First-principles data

According to r2SCAN, Rh3Ge2 in Cmcm has a minimum Rh–Ge interatomic distance of 2.46 Å.
At the r2SCAN level, ZrTi4N in C2/c shows a mean Zr Bader volume of 24.2 Å^3, a mean Ti Bader volume of 15.0 Å^3 and a mean N Bader volume of 11.6 Å^3.
According to r2SCAN+U shifted to the HSE06 gap, huntite-type neodymium ferroborate (remark: 4f levels left out) has a lowest photon energy with direct absorption coefficient α_dir ≥ 1 μm⁻¹ of 3.84 eV, a theoretical energy difference ΔE (absorption onset minus band gap) of 0.11 eV, a lowest photon energy with direct absorption coefficient α_dir ≥ 10 μm⁻¹ of 4.19 eV, a coefficient of direct absorption for 589 nm light of 0.00 per μm and a photovoltaic efficiency limit of a 0.5 μm film from direct optical transitions of 0.2 %.
At the r2SCAN+rVV10 level, C10H10O2S2 in C2/c shows a shear modulus of 5.8 GPa, a modulus of elasticity of 15.3 GPa, a ν of 0.31, a ρ_calc of 1.55 g/cm3, a bulk modulus (K) of 11.7 GPa and a universal elastic anisotropy (A_U) of 5.6.
According to HSE06, CuIrTeO6 in P-31c has an electron effective mass along the lightest direction of 0.47 m_0, a maximum electron effective mass m*_e,max over all directions of 2.9 m_0, a density of states effective mass for electrons of 0.52 m_0, an electron effective density of states (Nc) at room temperature of 9.5e+18 per cm³, a valence-band hole effective mass of 2.1 m_0 and a hole effective mass along the lightest direction of 1.8 m_0.
At the r2SCAN level, MgHf3Pd12 in P4/mmm shows a bare Drude plasma energy of 3.54 eV, a smallest eigenvalue of the unscreened plasma frequency tensor of 2.86 eV, an energy of the lowest plasmon mode of 9.52 eV, a solar absorptance at zero transmittance of 46 %, a luminous transmittance of a 10 nm thick film of 10 % and a hyperbolic window width of 0.00 eV.
At the r2SCAN+rVV10 with HSE06 band edges level, a vacant strontium site in SrMg2Sb2 in P-3m1 (under the most favorable growth conditions for the defect) shows a formation energy at the VBM for charge state +2 of 2.93 eV, a formation energy at the VBM for charge state 0 of 2.21 eV, a formation energy at the VBM for charge state -1 of 2.24 eV and a formation energy at the VBM for charge state -2 of 2.38 eV.
At the TASK level, Ga2Si2O7 in C2/m (under uniaxial strain of -3.6% in the [001] direction) shows a conduction-band effective mass of 0.45 m_0.
At the r2SCAN level, LaMg6Si2 in P4/mmm shows an EFG tensor eigenvalue V_zz for La of 4.86 ×10²¹ V/m², a lanthanum electric field gradient (EFG) asymmetry parameter of 0.00, a modulus of the lanthanum nuclear quadrupole coupling e²Qq/h of 24.2 MHz, a highest La NQR frequency of 5.19 MHz, an EFG tensor eigenvalue V_zz for Si of 2.30 ×10²¹ V/m² and a silicon electric field gradient (EFG) asymmetry parameter of 0.00.
According to r2SCAN+rVV10, a self-trapped electron in Ba3InSe4Br in I4/mcm has a self-trapping energy E_ST of 0.05 eV, an E_c − E_t of 0.73 eV and a strain energy of the distorted lattice of 0.68 eV.
According to r2SCAN, Cd2Y in Fd-3m (lattice parameters set to Mg2Y values) has a density of electronic states g(E) within roughly 0.2 eV on either side of the Fermi level of 0.869 states/eV per atom, a direction-averaged Drude plasma frequency of 4.133 eV and a directionally averaged resistivity–mean free path product of 13.82 10⁻¹⁶ Ω m².
According to r2SCAN+rVV10, Rb2Ce2MnSe6 in C2/m has a heat of formation of -1.58 eV/atom.
According to r2SCAN, Y4RhGa3 in Pmm2 (remark: the magnetic order is undecided) has a maximum on-site magnetic moment of 0.09 μB, a magnetic polarization J of 0.05 T and a Fermi-level spin polarization magnitude of 11 %.
According to HSE06 + SOC, electrons in BaCaTaN3 in Cmcm has a peak relaxation-time-normalized power factor at room temperature of 6.8 ×10¹⁰ W/(m K² s), a peak relaxation-time-normalized power factor at 600 K of 19 ×10¹⁰ W/(m K² s) and a peak relaxation-time-normalized power factor at 900 K of 42 ×10¹⁰ W/(m K² s).
At the r2SCAN level, ScTi6Sn4 in R-3m shows a net magnetization of 0.58 μ_B/atom.
At the PBEsol level, Mg2HgZnS4 in R3m (R3m order with 10% unlike pairs) shows a V/N of 22.4 Å³ per atom.